At the r2SCAN level, tetragonal ordered Cd0.5Zn0.5Se (P-4m2, tetragonal) shows a volume of the unit cell (4 atoms) of 102.6 Å³ and a volume per atom of 25.64 Å³.